BaBeSi (P63/mmc) by DFT (r2SCAN) -> total spin moment 0.00 μB/formula unit
scandium cobalt boride ScCo3B2 (P6/mmm) by DFT-PBEsol -> total spin moment 0.00 μB/formula unit
Be6B (R-3) by DFT (r2SCAN) -> total spin moment 0.00 μB/formula unit
MnGaGe (P4/nmm) by PBEsol+SOC (remark: other calculations of this phase find no net moment) -> total spin moment 2.25 μB/formula unit
sodium vanadium chromium oxide NaVCr3O8 (Cm) by PBE+U (remark: another spin order may be lower) -> total spin moment 8.00 μB/formula unit
rubidium copper chloride Rb2CuCl4 (Cmce) by revPBE -> total spin moment 1.00 μB/formula unit
MoAl intermetallic (P-3m1) by DFT (r2SCAN) -> total spin moment 0.00 μB/formula unit
CoRu2Cu (P4/mmm) by r2SCAN+SOC (remark: another spin order may be lower) -> total spin moment 2.63 μB/formula unit
zirconium titanium nitride ZrTi2N (Cmmm) by DFT (r2SCAN) -> total spin moment 0.00 μB/formula unit
potassium iron oxide K3FeO4 (I4/mmm) by DFT (LDA) (remark: another spin order may be lower) -> total spin moment 4.79 μB/formula unit
gold manganese oxide AuMnO2 (R-3m) by PBEsol+SOC (remark: another spin order may be lower) -> total spin moment 4.00 μB/formula unit
Pt2TiSiS6 (Cmcm) by r2SCAN+rVV10 (remark: the magnetic order is undecided) -> total spin moment 0.00 μB/formula unit